Calculations on monoclinic MoPd₄Pt in P2/m, #10 with r²SCAN yield a colour parameter L* of 88, a CIELAB a* of 0.00, a b* value of 2 and a C* of 2.
With HSE06 with spin–orbit coupling, we obtain for valence-band holes in zinc-blende ZnPo a (PF/τ)_max (900 K, abs(S) ≥ 100 μV/K) of 20 ×10¹⁰ W/(m K² s).
With r²SCAN, we obtain for beta-NaFeO2-type lithium thioindate a phonon free energy at 50 K of 42 meV atom⁻¹, a phonon free energy at 100 K of 39 meV atom⁻¹, a phonon free energy at 200 K of 24 meV atom⁻¹, a phonon free energy at 298 K of -1 meV atom⁻¹, a phonon free energy at 600 K of -118 meV atom⁻¹ and a phonon free energy at 1000 K of -332 meV atom⁻¹.
With r²SCAN+rVV10, we obtain for C9H14N2O6 in P21 an effective mass of electrons of 8.40 m_e.
With vdW-DF, we obtain for HfRuI2Br4 in C2/m (remark: doubtful: the cell and its end members may not have kept one structure) an energy of mixing ΔE_mix (reference states: HfRuI₆ and HfRuBr₆, both in space group P3̄1m) of 2.391 meV atom⁻¹.
With r²SCAN+rVV10, we obtain for the Cu₃TaTe₄ (100) [P4̄3m]/SrS (100) [Fm3̄m] interface a shortest distance across the interface of 2.21 Å.
With r²SCAN, we obtain for tetragonal Cu₂CdMnS₄ in I4̄2m, #121 a Cu 3d projected DOS at the Fermi level (states/eV per Cu atom) of 0.45, a Cd 4d projected DOS at the Fermi level (states/eV per Cd atom) of 0.011, a Mn 3d projected DOS at the Fermi level (states/eV per Mn atom) of 0.34 and a S 3p projected DOS at the Fermi level (states/eV per S atom) of 0.37.
Calculations on cubic TiRhCuGa in F4̄3m, #216 with r²SCAN yield an interband ε2 at 3 eV of 19 and an interband ε2 at 5 eV of 9.8.